| Crystal | Space group | Functional | Result |
|---|---|---|---|
| Ti3AlC | Pm-3m | r²SCAN | unit-cell volume 72.35 Å³; number of formula units Z 1 |
| wurtzite boron arsenide | - | PET-OMat-S (machine-learned potential) | unit-cell volume 56.02 Å³; number of atoms in the cell 4 |
| γ-CuI | F-43m | PBE | unit-cell volume (8 atoms) 224.6 Å³ |
| BST50 | P4/mmm | HSE06 | unit-cell volume (10 atoms) 121.9 Å³; volume per atom 12.19 Å³ |
| Mg4Se5Zn | I4/m | r²SCAN | unit-cell volume 403.4 Å³; number of formula units Z 2 |
| Cr8Fe3S16 | P-4m2 | r²SCAN | unit-cell volume 489.5 Å³; number of formula units Z 1 |
| MgTaRuIr | F-43m | MACE-MPA-0 (machine-learned potential) | unit-cell volume 247.0 Å³; number of formula units Z 4 |
| O25Ti4W6 | Cmmm | r2SCAN+U | unit-cell volume 903.0 Å³; number of atoms in the cell 70; volume per atom 12.90 Å³ |